When D022 Al3Ti (space group I4/mmm) (at a pressure of 3 GPa) is calculated with PET-OMat-S (machine-learned potential), the wavenumber of the lowest-lying optical phonon at the Brillouin zone centre (negative if imaginary) is 207.6 cm-1.
We ran DFT-PBEsol on ceria (CeO2) (space group Fm-3m) (+0.75% (001) biaxial strain) and found that its wavenumber of the lowest-lying optical phonon at the Brillouin zone centre (negative if imaginary) is 271.0 cm-1.